Calculated properties

[LDA] Re1 W3 (space group No. 166): unit cell volume (hexagonal axes, Z = 3) = 181.2 Å³, volume per atom = 15.10 Å³
[r2SCAN] kotulskite (PdTe) (space group No. 194): conventional cell volume (Z = 2) = 87.04 Å³, volume per atom = 21.76 Å³
[r2SCAN] B2 Nb1 Ni2 (space group No. 139): volume of the conventional unit cell (Z = 2) = 96.50 Å³
[r2SCAN] ilmenite-type ZnTiO3 (space group No. 148): volume of the conventional unit cell (hexagonal axes) = 310.6 Å³, number of atoms in the cell = 30
[HSE06] In1 Sc8 Zn1 Zr2 (space group No. 139): unit cell volume (Z = 2) = 561.9 Å³
[vdW-DF-cx] Sb2 Zr1 (space group No. 129): volume of the unit cell = 144.5 Å³, number of formula units Z = 2
[r2SCAN] Ga2 Mn1 Ni2 Zr1 (space group No. 164): unit cell volume (Z = 2) = 178.0 Å³
[r2SCAN] Fe2 Ir4 Sc1 Zn1 (space group No. 123): unit cell volume = 113.9 Å³, number of formula units Z = 1
[PBEsol] Ga1 In3 N4 (space group No. 215): cell volume = 115.3 Å³, number of formula units Z = 1
[PBEsol] Hf1 O4 Sn1 (space group No. 166): cell volume (hexagonal axes) = 194.1 Å³, number of atoms in the cell = 18
[r2SCAN] Cd2 Sr1 (space group No. 194): unit cell volume (Z = 4) = 329.3 Å³
[r2SCAN] Co1 Si2 Sn1 (space group No. 11): unit cell volume (Z = 20) = 1338 Å³, volume per atom = 16.72 Å³
[PET-OMAD-S (machine-learned potential)] Bi2 Rb1 S4 Tl1 (space group No. 5): cell volume (16 atoms) = 474.9 Å³
[PBEsol] KLiSi2O5 (space group P21): unit cell volume (18 atoms) = 241.2 Å³
[PBEsol] Al2 Ga3 P5 (space group No. 160): unit cell volume (hexagonal axes) = 607.2 Å³, number of formula units Z = 3, volume per atom = 20.24 Å³
[r2SCAN+rVV10] O6 Sc2 Te1 (space group No. 150): unit cell volume (27 atoms) = 317.2 Å³